Simulation summary

Mg2Pd2Al (space group C2/c) by r2SCAN => Im ε_inter at ħω = 3 eV 8.3, Im ε_inter at ħω = 5 eV 4.3
rhombohedral CaSnF6(01-12)/orthorhombic LiC(112) junction by r²SCAN+rVV10 with HSE06 band edges => valence band offset of CaSnF6 with respect to LiC -4.17 eV, conduction band offset of CaSnF6 with respect to LiC -0.84 eV
NiPd3InBi (space group P3m1) by OFR2 => formation energy from the elements -0.2 eV/atom
Rb3Ho(AsO4)2 (space group P-3m1) by r2SCAN (remark: 4f levels left out) => theoretical band-gap energy 4.6 eV
Ag2AuPS4 (space group Fmm2) by r2SCAN => powder d_eff 17.7 pm/V, maximum second-order NLO coefficient d for co-polarized fundamental and SH waves 30.6 pm/V, nonlinear optical Miller delta δM 0.087 pm/V
Ti4TaC4 (space group C2/m), spin-orbit: if heavy by the Boltzmann equation for a metal (r²SCAN, scaled by Ziman's formula, with PBEsol's spin-orbit correction) => Ziman resistivity ρe-ph at T = 77 K (r²SCAN plus SOC correction, if any) 1.25 μΩ-cm
Y3ScS6 (space group P21/m) by r²SCAN shifted to the HSE06 gap => n(589 nm) at 9° from the a axis 2.74, refractive index n for 589 nm light polarised almost normal to the a–b plane 2.75, refractive index at 589 nm for light polarized along b 2.77
ordered Hf0.5Ti0.5S2 (space group P2/m) by r²SCAN+rVV10 (remark: without LO-TO splitting) => highest Γ-point phonon frequency 350 cm^-1
Ba5AuBi2O (space group P4/mmm) by r²SCAN+rVV10 => elastic modulus c11 66.7 GPa, elastic modulus c12 20.3 GPa, elastic modulus c13 18.4 GPa, elastic modulus c33 63.6 GPa, elastic modulus c44 11.0 GPa, elastic modulus c66 23.2 GPa
VPt3 contact on c-BN(110) by r2SCAN => interfacial energy γ 3.72 J m⁻²
Cu3InO3 (space group R-3c) by r2SCAN => density 6.43 g/cm^3, E_compound − E_competing phases 194 meV/atom, E_coh per atom 4.03 eV/atom
HfSnO4 (space group Cmmm), calculated at 600 K by r2SCAN => cutoff frequency for 50% of the phonon heat transport in 100 nm grains 110 cm^-1, cutoff frequency for 90% of the phonon heat transport in 100 nm grains 287 cm^-1
Ca2Bi2O2Se3 (space group C2/m) by r2SCAN => theoretical lowest direct energy gap with spin–orbit effects 0.88 eV
Ba2MnTe3 (space group Pnma) by r²SCAN+rVV10 => spacing between the uppermost valence band and the next one of like spin 0.00 eV
RePd6Au2 (space group C2/m), +1% (010) biaxial strain by r²SCAN-L => R(589 nm) 68.72 %, refractive index at a wavelength of 589 nm 2.855, extinction coefficient at 589 nm 4.653, refractive index at a wavelength of 193 nm 1.060, extinction coefficient at 193 nm 1.648
Hf4C2SbP (space group P-6m2) by r2SCAN => volume 16 Å³/atom
K2PdBrCl3 (space group Amm2) by r²SCAN+rVV10 => electron DOS effective mass 1.4 m0, effective density of states in the conduction band at room temperature 4.1e+19 cm^-3, gap to the next-higher conduction band 4.35 eV, effective mass (holes) 4.3 m0, hole density-of-states effective mass 8.5 m0, valence-band effective DOS at room temperature 6.2e+20 cm^-3
Ga4PBi3 (space group R3m) by LDA => theoretical band-gap energy 0.0 eV
Ba3AgBi4O12 (space group Im-3) by r2SCAN => width of the transparency window above the lowest plasmon 0.66 eV, hyperbolic window width ΔE 0.00 eV, chroma C* 23, CIELAB L* 29, a* value -9, b* value -21
Hf5NbIn2 (space group I4/mmm) by r2SCAN => N(EF) including spin-orbit coupling 0.70 per eV per atom
Li2HfPd2 (space group I4/mmm) by r2SCAN => Im ε_inter at ħω = 0.5 eV 28, Im ε_inter at ħω = 0.75 eV 29, Im ε_inter at ħω = 1 eV 31, Im ε_inter at ħω = 1.25 eV 22, Im ε_inter at ħω = 1.5 eV 14, Im ε_inter at ħω = 2 eV 11
BaNiPuS3 (space group Cmcm) by r2SCAN => Ba 5d projected DOS at the Fermi level (states/eV per Ba atom) 0.054, Ni 3d projected DOS at the Fermi level (states/eV per Ni atom) 0.67, Pu 6d projected DOS at the Fermi level (states/eV per Pu atom) 0.066, Pu 5f projected DOS at the Fermi level (states/eV per Pu atom) 1.65, S 3p projected DOS at the Fermi level (states/eV per S atom) 0.065
NaPb2AcSe4 (space group I4/mmm) by r²SCAN+rVV10 => nearest-neighbour bond length d(Na–Se) 3.07 Å, nearest-neighbour bond length d(Ac–Se) 3.08 Å, nearest-neighbour bond length d(Pb–Se) 3.08 Å
ZrCu2Sn (space group P63/mmc) by HSE06 (remark: doubtful: it includes the strain energy of another functional's geometry) => formation energy from the elements -0.3 eV/atom